Simulation summary

monoclinic Ca2Au2AsP (C2/m, monoclinic) was studied in BEEF-vdW, where its cell volume equals 543.2 Å³ and its number of formula units Z equals 4.
monoclinic Ag3Cd2SbO6 (C2/m, monoclinic) was studied in MACE-MPA-0 (machine-learned potential), where its cell volume equals 380.6 Å³, its number of formula units Z equals 2 and its volume per atom equals 15.86 Å³.